{"formula": "PbTe2", "sg": "I4/mcm", "xc": "LDA", "mean atomic volume [Å3/atom]": 31.4}
{"formula": "Ti3Fe8O16", "sg": "P-1", "xc": "r2SCAN+U", "density [g/cm3]": 4.59, "energy relative to competing phases [meV per atom]": 124}
{"formula": "Mn3CoRu2As3", "sg": "Amm2", "xc": "r2SCAN", "elastic stiffness C44 [GPa]": 66.4, "elastic stiffness C55 [GPa]": 74.2, "elastic stiffness C66 [GPa]": 66.8}
{"formula": "cesium hexabromotungstate(IV)", "sg": "Fm-3m", "xc": "r2SCAN+U+rVV10", "shear modulus G [GPa]": 7.0, "elastic modulus [GPa]": 18.3, "negative ratio of transverse to axial strain": 0.30, "density [g/cm3]": 5.07, "bulk modulus under hydrostatic loading [GPa]": 15.6, "A_U": 2.0}